ordered TlI0.8Br0.2 in Immm, no. 71
functional: r2SCAN+rVV10
hole effective mass along b: 0.37 m₀
mh* along a: 0.43 m₀
hole effective mass along c: 0.47 m₀

Ba2Np3S8 in C2/m, no. 12
functional: r2SCAN+rVV10
hole effective mass mh* at 7° from [100]: 6.1 m₀
hole effective mass along b: 7.5 m₀
valence-band hole effective mass at an angle of 7° to the reciprocal axis c*: 13 m₀

K2CaHgF6 in P2_1/c, no. 14
functional: r2SCAN meta-GGA
hole effective mass perpendicular to the ab plane: 3.3 m₀
hole effective mass along b: 4.3 m₀
mh* along a: 4.6 m₀

C5H12CdCl3N in Cc
functional: r2SCAN+rVV10
hole effective mass mh* at 7° from [100]: 1.2 m₀
valence-band hole effective mass at an angle of 7° to the reciprocal axis c*: 4.1 m₀
hole effective mass along b: 33 m₀

NaCoSeS in R3m, no. 160
functional: r2SCAN meta-GGA
effective mass of holes in the a–b plane: 3.4 m₀
hole effective mass along c: 13 m₀

Fr2RuF6 in P-3m1, no. 164
functional: r2SCAN meta-GGA
effective mass of holes in the a–b plane: 33 m₀

C14H12O8S in P-1, no. 2
functional: r2SCAN+rVV10
hole eff. mass (18° from [1−10]): 2.9 m₀
hole eff. mass (9° from [110]): 7.5 m₀

CuBr2·4H2O in P2_1/c, no. 14
functional: r2SCAN+rVV10
hole effective mass along b: 1.6 m₀
mh* along a: 3.4 m₀
hole effective mass perpendicular to the ab plane: 36 m₀

K2TlAlF6 in R-3, no. 148
functional: r2SCAN meta-GGA
effective mass of holes in the a–b plane: 13 m₀
hole effective mass along c: 17 m₀

RaSn3Br8 in R-3m, no. 166
functional: r2SCAN+rVV10
effective mass of holes in the a–b plane: 1.5 m₀
hole effective mass along c: 1.7 m₀

Rb2RhO4 in C2/m, no. 12
functional: r2SCAN meta-GGA
hole effective mass mh* at 5° from [100]: 23 m₀
hole effective mass along b: 24 m₀

BaCeNiS3 in Cmcm, no. 63
functional: r2SCAN meta-GGA
mh* along a: 1.4 m₀
hole effective mass along c: 3.5 m₀
hole effective mass along b: 9.1 m₀

RaHf(PO4)2 in C2/m, no. 12
functional: r2SCAN meta-GGA
hole effective mass along b: 1.8 m₀
hole eff. mass (12° from [10−1]): 3.1 m₀
hole eff. mass (8° from [101]): 24 m₀

BaSr2SnO5 in Immm, no. 71
functional: r2SCAN meta-GGA
hole effective mass along b: 0.79 m₀
hole effective mass along c: 8.9 m₀
mh* along a: 14 m₀

C5H12GaN in P2_1/c, no. 14
functional: r2SCAN+rVV10
valence-band hole effective mass at an angle of 7° to the reciprocal axis c*: 0.93 m₀
hole effective mass mh* at 7° from [100]: 3.2 m₀
hole effective mass along b: 4.1 m₀

C6H10 in P-1, no. 2
functional: r2SCAN+rVV10
hole eff. mass (9° from [10−1]): 1.8 m₀
hole effective mass at 21° from the b axis: 7.8 m₀

K3NaAg2P2 in Pm, no. 6
functional: r2SCAN+rVV10
effective mass of holes at 5° to the c-axis: 1.7 m₀
hole effective mass along b: 1.8 m₀
hole effective mass at 5° from the a* axis: 3.8 m₀

SnPO3F in P2_1/c, no. 14
functional: r2SCAN+rVV10
valence-band hole effective mass at an angle of 3° to the reciprocal axis c*: 1.1 m₀
hole effective mass along b: 1.2 m₀
hole effective mass mh* at 3° from [100]: 4.8 m₀

K2Na3P3O10 in C2/c, no. 15
functional: r2SCAN meta-GGA
hole effective mass along b: 2.1 m₀
mh* along a: 2.2 m₀

C16H24O6 in P-1, no. 2
functional: r2SCAN+rVV10
hole effective mass at 16° from the a* axis: 2.9 m₀
hole effective mass along b: 3.3 m₀

RbSnP in P6_3mc, no. 186
functional: r2SCAN+rVV10
effective mass of holes in the a–b plane: 1.9 m₀
hole effective mass along c: 0.17 m₀

Na4OIBr in I4mm
functional: r2SCAN meta-GGA
effective mass of holes in the a–b plane: 4.4 m₀

KIn2UCl8 in P2/m, no. 10
functional: r2SCAN+rVV10
valence-band hole effective mass at an angle of 5° to the reciprocal axis c*: 3.6 m₀
hole effective mass along b: 5.8 m₀
hole effective mass mh* at 5° from [100]: 18 m₀

Sr6YMn(BO3)6 in P-1, no. 2
functional: r2SCAN+U
effective mass of holes at 9° to the c-axis: 7.3 m₀
hole effective mass at 17° from the a* axis: 26 m₀